## TlTaOI4 in C2, no. 5
r²SCAN+rVV10 results
unit cell volume: 446.9 Å³
number of formula units Z: 2
volume per atom: 31.92 Å³

## W2Ru2CuNi3 in Fmmm, no. 69
r2SCAN meta-GGA results
unit cell volume (Z = 4): 404.9 Å³

## Ca3CS in Pm-3m, no. 221
rSCAN results
unit-cell volume: 116.9 Å³
number of formula units Z: 1

## alpha-quartz GeO2 in P3221
DFT (PBEsol) results
unit cell volume: 122.6 Å³
number of formula units Z: 3
volume per atom: 13.62 Å³

## K3Rb3H4F2 in C2, no. 5
DFT (PBEsol) results
unit cell volume (24 atoms): 541.7 Å³
volume per atom: 22.57 Å³

## aluminium antimonide in Cmcm, no. 63
r²SCAN-L results
remark: doubtful: it relaxed to a cell whose proportions differ from the given one's by over 8%
conventional cell volume: 198.1 Å³
number of formula units Z: 4

## γ-CsPbI3 in Pnma
DFT (PBEsol) results
conventional cell volume (Z = 4): 927.4 Å³
volume per atom: 46.37 Å³

## Li2MgSe2 in P42/nmc, no. 137
r²SCAN+rVV10 results
cell volume V (10 atoms): 210.3 Å³

## barium tellurate in Pbcn, no. 60
r2SCAN meta-GGA results
unit cell volume (Z = 4): 413.5 Å³
volume per atom: 17.23 Å³

## SnGe6Se3S2Te2 in Imm2, no. 44
SOGGA11 results
remark: doubtful: it relaxed to a cell whose proportions differ from the given one's by over 8%
conventional cell volume: 616.3 Å³
number of formula units Z: 2

## RbLi2SnF8 in P-1, no. 2
r2SCAN meta-GGA results
unit-cell volume (12 atoms): 175.2 Å³
volume per atom: 14.60 Å³

## Ir2ZrSi in Cmcm, no. 63
r2SCAN meta-GGA results
unit cell volume (16 atoms): 248.0 Å³